DFT results

With r²SCAN, we obtain for NiAs-type PtSn in P63/mmc a N(EF) with SOC of 0.35 per eV per atom.
Calculations on Rb2NaTlF6 in Fm-3m with r²SCAN shifted to the HSE06 gap yield a refractive index in the long-wavelength limit of 1.49, an optical permittivity ε_opt of 2.22, a n(589 nm) of 1.50, a νd of 61, a direct-transition absorption onset at α = 1 × 10⁴ cm⁻¹ of 6.32 eV and a calculated E_onset − Eg of 0.63 eV.
With HSE06, we obtain for SrNa2SiTe4 in I-42m a calculated VBM–CBM gap of 1.85 eV.
Calculations on MgZnPoTe in Cc with PBEsol yield an E_form of -0.47 eV per atom.
With r²SCAN, we obtain for manganese silicon nitride in Pna2_1 an average Mn Bader charge of 1.31 e, an average Si Bader charge of 3.17 e and an average N Bader charge of -2.24 e.
Calculations on Ni11GaGe6O24 in P-3m1 with r²SCAN yield a modulus of rigidity of 80 GPa and an E of 212 GPa.
Calculations on MoTeS in P63mc with r²SCAN+rVV10 yield an energy separation ΔE to the next valence band of 0.06 eV.
With HSE06, we obtain for K3H2Br3 in C2/m a calculated VBM–CBM gap of 5.97 eV.
With HSE06, we obtain for Mg3STe2 in P-3m1 (+2% biaxial strain parallel to (10-10), zero out-of-plane strain) a calculated direct band gap of 1.789 eV, a strain energy per atom of 7.573 meV per atom and an average of the two in-plane principal stresses (tension taken as positive) of 2.506 GPa.
Calculations on cubic trihafnium tetranitride in I-43d with r²SCAN yield a square of the largest thickness-shear coupling factor k of 3.0 %, a maximum e31,f of a clamped film of 1.32 C m⁻² and a largest energy harvesting figure of merit e31,f²/ε of 4.8 GPa.
Calculations on Cs2KRbAu4Se4 in Imm2 with GW (G0W0@r²SCAN) yield a calculated VBM–CBM gap of 3.16 eV.
Calculations on MgNiRh2B in P4/mmm with r²SCAN yield a 400–700 nm absorption cross section per volume of a sphere in water in the small-particle limit of 15 μm²/μm³ and a 700–1350 nm absorption cross section per volume of a sphere in water in the small-particle limit of 3.7 μm²/μm³.
Calculations on Sn2S3(101) [Pnma] deposited on Bi2O2Se(103) [I4/mmm] with r²SCAN+rVV10 yield a work of separation W_sep of 0.261 J m⁻², a shortest nearest-neighbor distance across the interface of 3.19 Å and an interfacial dipole of 0.275 eV.
Calculations on Ru3WO8 in Immm with PET-OMAD-S (machine-learned potential) (remark: doubtful: the cell and its end members may not have kept one structure) yield a mixing energy relative to RuO2 and WO2 in the P42/mnm structure of -53.12 meV per atom.
Calculations on MgCdGe2O6 in C2/c with r²SCAN yield an energy separation ΔE to the next valence band of 0.18 eV.
Calculations on YMn2B2 in I4/mmm with r²SCAN yield a logarithmic volume derivative of the magnetic moment of 1.38 and a B of 121 GPa.
With PBEsol, we obtain for Rb2AuAs in Cmcm a vt (polycrystal) of 1.203 km s⁻¹ and an elastic Debye temperature θD of 126.6 K.
Calculations on sodium nickel carbonophosphate in P2_1/m (absolute temperature 300 K) with r²SCAN+U yield a median speed of heat-carrying phonons of 3.1 km s⁻¹.
Calculations on SrCa8 in I4/mmm with r²SCAN yield an elastic modulus c11 of 33.2 GPa, an elastic modulus c12 of 3.0 GPa, an elastic modulus c13 of 15.0 GPa, an elastic modulus c33 of 21.4 GPa, an elastic modulus c44 of 15.9 GPa and an elastic modulus c66 of 3.9 GPa.
Calculations on Be3Mn4Si3O12Te in P-43n with r²SCAN+U yield an average Be Bader charge of 1.77 e, an average Mn Bader charge of 1.43 e, an average Si Bader charge of 3.32 e, an average O Bader charge of -1.66 e and an average Te Bader charge of -1.08 e.
Calculations on Immm LiC(112) on C2/m Ga2O3(100) with r²SCAN+rVV10 yield a work of separation W_sep of 0.629 J m⁻², a shortest nearest-neighbor distance across the interface of 2.00 Å and an interfacial dipole of -0.492 eV.
With r²SCAN, we obtain for Ag3PbF7 in Cm an average Bader volume of Ag of 19.0 Å3, an average Bader volume of Pb of 12.8 Å3 and an average Bader volume of F of 13.3 Å3.
Calculations on K3Ag2CdCl9 in P-3m1 with r²SCAN+rVV10 yield an interband ε2 at 0.5 eV of 21, an interband ε2 at 0.75 eV of 13, an interband ε2 at 1 eV of 6.2, an interband ε2 at 1.25 eV of 2.4, an interband ε2 at 1.5 eV of 2.4 and an interband ε2 at 2 eV of 0.46.
With r²SCAN+rVV10, we obtain for Pd(111) [Fm-3m] deposited on Al2O3(0001) [R-3c] a shortest nearest-neighbor distance across the interface of 2.47 Å and an interfacial dipole of 0.642 eV.